Computed values

At the r2SCAN level, RhAg2Ga8 (space group C2/m) shows an electrons per atom (filled shells, Rh 4d) of 8.4, a band centre from the Fermi level (filled shells, Rh 4d) of -3.27 eV, an electrons per atom (filled shells, Ag 4d) of 9.7, a band centre from the Fermi level (filled shells, Ag 4d) of -5.55 eV, an electrons per atom (filled shells, Ga 4s) of 1.1 and a band centre from the Fermi level (filled shells, Ga 4s) of -6.40 eV.

At the r2SCAN+D4 level, GeTe (space group Cmcm) shows a barrier to sliding of 5.87 meV/Å² and a barrier to sliding, at the harder gap if there are two of 5.87 meV/Å².

According to r2SCAN, Ba7HgAl16O32 (space group P1) has a shear modulus of 42 GPa and a Young's modulus of 107 GPa.

According to r2SCAN, the (10-11) surface of BaIn2O4 (space group P63) (remark: perhaps lowered by a distortion) has a surface energy of 0.9 J/m².

At the r2SCAN level, CuZn2(PO4)2 (space group P-1) shows a formation energy of -2.0 eV per atom.

At the r2SCAN level, RbRhS2 (space group R-3m) shows a volume of 21 Å³ per atom.

According to r2SCAN, the (10-11) Al6Ge5 surface (space group R-3c) has a surface energy of 0.9 J/m².

According to r2SCAN+rVV10, P42/n Nb3Si(110) on Pm-3m ScAl3(110), fit 2 has a work of separation of 3.50 J/m², a shortest distance across of 2.54 Å and a contact potential of 0.570 eV.

According to r2SCAN, U3Np2P2 (space group C2/m) has a plasma frequency of 0.90 eV, a rms Fermi velocity of 0.95 ×10⁵ m/s, a resistivity times mean free path of 62.5 ×10⁻¹⁶ Ω m², a lowest plasma frequency of 0.73 eV, a highest plasma frequency of 1.13 eV and a resistivity times mean free path along best axis of 43.1 ×10⁻¹⁶ Ω m².

At the r2SCAN level, ScMg5Pt6 (space group Cmmm) shows an elastic constant (C11) of 216 GPa, an elastic constant (C12) of 94.3 GPa, an elastic constant (C13) of 113 GPa, an elastic constant (C22) of 216 GPa, an elastic constant (C23) of 113 GPa and an elastic constant (C33) of 181 GPa.

According to r2SCAN, the (100) surface of BeCdSe2 (space group Pna21) (10.1 Å film) has a surface energy of 0.4 J/m².

According to r2SCAN+rVV10, SrZrBi2 (space group R-3m) has a nearest neighbours (Zr–Bi) of 3.02 Å and a nearest neighbours (Sr–Bi) of 3.33 Å.